Formula & Space group & Method & Result \\
\hline
TaNb3Ga2C2 & P3m1 & r²SCAN & elastic stiffness constant C11 329 GPa; elastic stiffness constant C12 96.0 GPa; elastic stiffness constant C13 148 GPa; elastic stiffness constant C33 302 GPa; elastic stiffness constant C44 144 GPa; elastic stiffness constant C14 0.0 GPa \\
orthorhombic Sr3GeP4 & Pnma & HSE & calculated energy gap 1.32 eV \\